Computed values

We ran r²SCAN on PtCaSi (space group No. 198) and found that its plasma energy is 2.9 eV, its root mean square Fermi speed is 0.62 ×10⁶ m/s, its states of both spins at Fermi level is 0.18 per eV per atom, its electron phonon coupling lambda is 0.20, its transport electron phonon coupling is 0.20 and its phonon energy below which half of the transport coupling lies is 14 meV.
We ran r²SCAN on PtPd3Fe4 (space group No. 51) and found that its states at Fermi level with spin-orbit coupling is 0.68 per eV per atom.
We ran r2SCAN+rVV10 on Ag8SnTe6 (space group Pmn21) and found that its band centre from the valence band top (filled shells, Te 5s) is -11.25 eV, its electrons per atom (filled shells, Te 5p) is 4.6 and its band centre from the valence band top (filled shells, Te 5p) is -2.70 eV.
We ran HSE06, with r2SCAN's spin-orbit correction on AgNa3O2 (space group No. 72) (wavelength: 248, thickness: 2000, diameter: 50, bias: 3, gap: HSE06, bands: semilocal) and found that its calculated band gap in the photodiode is 2.27 eV.
We ran r²SCAN on a neutral S antisite on the Se site (SSe) (site 3 of 3) in ZnHgSSe (space group No. 8) (48-site supercell) and found that its calculated gap between filled and empty levels is 0.191 eV.
We ran r²SCAN on ZnRb3B5O10 (space group No. 14) and found that its field gradient Vzz (Zn) is 2.61 ×10²¹ V/m², its field gradient's asymmetry (Zn) is 1, its quadrupole coupling size (Zn) is 7.71 MHz and its highest NQR line (Zn) is 2.04 MHz.
We ran r²SCAN on FePrSi (space group No. 129) (remark: doubtful: the cell isn't fully relaxed) and found that its formation energy is -0.23 eV per atom.
We ran r²SCAN on ordered Pd3In0.5Ga0.5 (space group No. 123) and found that its field gradient Vzz (In) is 0.65 ×10²¹ V/m², its field gradient's asymmetry (In) is 0.00, its quadrupole coupling size (In) is 12.1 MHz, its highest NQR line (In) is 2.02 MHz, its field gradient Vzz (Ga) is -0.32 ×10²¹ V/m² and its field gradient's asymmetry (Ga) is 0.00.
When Cs2NaPuCl6 (space group I4/m) is calculated with r2SCAN+rVV10, the calculated least direct gap is 1.15 eV.
When orthorhombic NiSi(111) deposited on hexagonal Zr(0001), coincidence cell 4 is calculated with r2SCAN+rVV10, the work of separation is 4.50 J/m², the shortest distance across is 2.52 Å and the contact potential is 0.159 eV.
We ran HSE06 + spin-orbit coupling on Bi2Ba4O (space group No. 11) and found that its undoped conductivity over relaxation time (third, 300 K) is 5e-06 ×10¹⁸ per Ω m s, its undoped conductivity over relaxation time (third, 600 K) is 0.0054 ×10¹⁸ per Ω m s and its undoped conductivity over relaxation time (third, 900 K) is 0.073 ×10¹⁸ per Ω m s.
We ran r2SCAN+U shifted to the HSE06 gap on RbCoS2O8 (space group No. 2) and found that its calculated onset above band gap is 0.03 eV, its onset of direct absorption at 10 per μm is 2.87 eV, its direct absorption at 589 nm is 0.00 per μm and its efficiency of an ideal solar cell 0.5 μm thick by direct absorption is 8.0 %.